When cubic nickel diphosphide is calculated with DFT-PBE, the unit cell volume (Z = 4) is 163.2 Å³.

We ran SevenNet-0+D3(BJ) (machine-learned potential) on Ca2HfThBr12 in Pmm2 and found that its unit cell volume (Z = 1) is 454.7 Å³.

When Ca2Ti3O8 in C2/m is calculated with DFT (r2SCAN), the unit cell volume (Z = 2) is 319.5 Å³.

We ran DFT (r2SCAN) on La2Mg2Ru in I4/mmm and found that its unit cell volume is 263.7 Å³ and its number of formula units Z is 2.

When dirhodium trioxide (Rh2O3) in Pbcn is calculated with hybrid DFT (HSE06), the unit cell volume is 199.5 Å³, the number of formula units Z is 4 and the volume per atom is 9.973 Å³.

When RbCeS2 in R-3m is calculated with optB86b-vdW, the unit cell volume (hexagonal axes, Z = 3) is 349.2 Å³ and the volume per atom is 29.10 Å³.

We ran DFT (r2SCAN) on BeZnTe2 in Cm and found that its unit cell volume is 407.6 Å³, its number of formula units Z is 4 and its volume per atom is 25.47 Å³.

We ran vdW-DF-cx on 3C-carborundum and found that its unit cell volume (8 atoms) is 84.59 Å³.

We ran DFT-PBEsol on Ag5AuInSn in I212121 and found that its unit cell volume (Z = 4) is 575.7 Å³.

When Ca2Pb in Pnma is calculated with r2SCAN+rVV10, the unit cell volume (12 atoms) is 384.4 Å³.

We ran LDA+U on β1-potassium hexafluorouranate(IV) and found that its unit cell volume is 128.9 Å³ and its number of atoms in the cell is 9.

When LiYI4 in P2/m is calculated with r2SCAN+D3(BJ), the unit cell volume (6 atoms) is 222.3 Å³ and the volume per atom is 37.06 Å³.

We ran r2SCAN+D3(BJ)-ATM on BaZrO3 in I4/mcm and found that its unit cell volume is 295.5 Å³ and its number of formula units Z is 4.

When MgZn3O4 in Pm-3m is calculated with DFT-PBE, the unit cell volume is 80.21 Å³, the number of formula units Z is 1 and the volume per atom is 10.03 Å³.

When Li2SrPaCl8 in Cmmm is calculated with r2SCAN+rVV10, the unit cell volume (Z = 2) is 648.2 Å³.

When Sc2AsSb in Imma is calculated with SevenNet-l3i5 (machine-learned potential), the unit cell volume (32 atoms) is 737.7 Å³ and the volume per atom is 23.05 Å³.

We ran DFT-PBEsol on magnesium metasilicate (MgSiO3) in R32 and found that its unit cell volume (hexagonal axes, Z = 6) is 261.6 Å³.

When Sc4PS4 in I4/m is calculated with TM, the unit cell volume (18 atoms) is 351.9 Å³ and the volume per atom is 19.55 Å³.

When Zr3Mn2Al6 in Pmmn is calculated with DFT (r2SCAN), the unit cell volume (22 atoms) is 381.3 Å³.

When Ba2ZnNiO5 in P-62m is calculated with r2SCAN+U, the unit cell volume (Z = 6) is 798.1 Å³.

We ran DFT (r2SCAN) on Pd2Au7 in P-31m and found that its unit cell volume is 152.2 Å³ and its number of formula units Z is 1.

When Ag3NbS4 in P-43m is calculated with DFT (r2SCAN), the unit cell volume (Z = 1) is 221.9 Å³ and the volume per atom is 27.73 Å³.

We ran PET-OMat-S (machine-learned potential) on δ′-niobium(III) nitride in P63/mmc and found that its unit cell volume is 44.53 Å³ and its number of atoms in the cell is 4.

When Ba2TiSnO6 in Pmm2 is calculated with rigid-ion Morse (force field) (remark: doubtful), the unit cell volume is 134.4 Å³, the number of atoms in the cell is 10 and the volume per atom is 13.44 Å³.

When iridium (Ir) is calculated with DFT-PBE, the unit cell volume is 57.50 Å³, the number of atoms in the cell is 4 and the volume per atom is 14.37 Å³.

We ran DFT-PBEsol on MgLaCuZn in Imm2 and found that its unit cell volume is 163.0 Å³ and its number of atoms in the cell is 8.

We ran DFT-PBEsol on Ba4Zr3Se10 in I4/mmm and found that its unit cell volume is 985.7 Å³ and its number of formula units Z is 2.

We ran DFT (r2SCAN) on Tb3ScS6 in C2 and found that its unit cell volume is 499.2 Å³ and its number of atoms in the cell is 20.

We ran DFT (r2SCAN) on GaAl4Sb4As in I-4 and found that its unit cell volume is 557.8 Å³ and its number of formula units Z is 2.

When cesium lead iodide dibromide (CsPbIBr2) in Cmc21 is calculated with PET-OMAD-S (machine-learned potential), the unit cell volume (20 atoms) is 795.0 Å³.

When burnt lime (CaO) is calculated with DFT-PBEsol, the unit cell volume (Z = 4) is 108.3 Å³.

We ran DFT (r2SCAN) on Sr4Zn8SnGeSi6 in I-42m and found that its unit cell volume (40 atoms) is 795.1 Å³.